## Nb5GaGe2 (space group I4/mcm)
r²SCAN results
states at the Fermi level: 0.61 per eV per atom

## Ca<sub>2</sub>Ga<sub>4</sub>Ir<sub>3</sub>Pd (space group P-4m2, No. 115)
r²SCAN results
quadrupole coupling size (Pd): 169 MHz
highest NQR line (Pd): 50.8 MHz

## CuIn<sub>2</sub>LaPt (space group P4/nmm, No. 129)
PET-OMat-S (machine-learned potential) results
remark: without LO-TO splitting
top optical phonon: 185 cm⁻¹

## Bi<sub>3</sub>Pd<sub>2</sub>SrY (space group Cmcm, No. 63)
r²SCAN results
density: 8.58 g/cm³
energy above competing phases: 176 meV/atom
cohesive energy: 3.65 eV/atom
states at Fermi level: 0.60 per eV per atom

## AgCl<sub>4</sub>K<sub>2</sub>Na (space group Imma, No. 74)
r2SCAN+rVV10 results
energy above hull: 27 meV/atom
cohesive energy: 3.25 eV/atom
density: 2.89 g/cm³

## BrCl<sub>2</sub>I<sub>3</sub>Rh<sub>2</sub> (space group P1, No. 1)
HSE06+D3 results
mean distance from Br to its 2 nearest neighbours: 2.501 Å

## MgS (magnesium monosulfide) (space group F-43m, No. 216)
r²SCAN results
strongest infrared line: 336 cm-1
strongest infrared line's intensity: 757 km/mol
total infrared intensity: 757 km/mol
highest polar longitudinal frequency: 433 cm-1
lab value: MgS (NaCl type, Fm-3m): zone-centre LO phonon = 430 cm⁻¹

## pinchite (Cl<sub>2</sub>Hg<sub>5</sub>O<sub>4</sub>)
r²SCAN results
field gradient Vzz (O): -9.78 ×10²¹ V/m²
field gradient's asymmetry (O): 0.46
quadrupole coupling size (O): 6.05 MHz
highest NQR line (O): 1.75 MHz
field gradient Vzz (Cl): 2.45 ×10²¹ V/m²
field gradient's asymmetry (Cl): 0.63

## SrSnSe2 (space group P21/m)
r2SCAN+rVV10 results
energy above hull: 41 meV/atom
cohesive energy: 4.10 eV/atom
density: 5.18 g/cm³
formation energy with spin-orbit coupling: -1.385 eV/atom

## OZn<sub>2</sub>Zr<sub>4</sub>(20-3) (space group C2/m, No. 12)
r²SCAN results
work function: 3.6 eV

## ferroelectric orthorhombic hafnium(IV) oxide, vacancy–H defect pair (V<sub>O</sub>–H<sub>i</sub>)
HSE results
remark: the atom fills the vacancy
metastable transition level above valence band (+2/+1): 1.08 eV
metastable transition level below conduction band (+2/+1): 5.01 eV
metastable transition level above valence band (+1/0): 5.27 eV
metastable transition level below conduction band (+1/0): 0.81 eV
metastable transition level above valence band (0/-1): 4.81 eV
metastable transition level below conduction band (0/-1): 1.28 eV

## Cl<sub>6</sub>CuNaPu (space group P-31c, No. 163)
r2SCAN+U+rVV10 results
electrons per atom (filled shells, Cu 3d): 9.8
band centre from the valence band top (filled shells, Cu 3d): -1.25 eV
electrons per atom (filled shells, Pu 6d): 2.2
electrons per atom (filled shells, Pu 5f): 4.9
band centre from the valence band top (filled shells, Pu 5f): -1.94 eV
electrons per atom (filled shells, Cl 3p): 5.4

## Ba<sub>6</sub>FS<sub>5</sub> (space group C2/m, No. 12)
r2SCAN+rVV10 results
remark: metallic, and in good metals electrons carry most of the heat
bulk over shear modulus: 1.81
longitudinal sound speed: 4.11 km/s
transverse sound speed: 2.32 km/s
mean sound speed: 2.58 km/s
Debye temperature: 245 K
minimum lattice thermal conductivity: 0.50 W/(m K)

## BiNaOTe (space group P4/nmm, No. 129)
GGA-PBEsol results
lowest optical phonon at the zone centre (negative if imaginary): 18.15 cm⁻¹

## Ti2AlC MAX phase (space group P63/mmc)
vdW-DF3-opt2 results
elastic constant C33: 279 GPa
elastic constant C44: 113 GPa
elastic constant C66: 123 GPa

## tetragonal spinel nickel(II) chromite
r2SCAN+U results
remark: without LO-TO splitting
top optical phonon: 682 cm⁻¹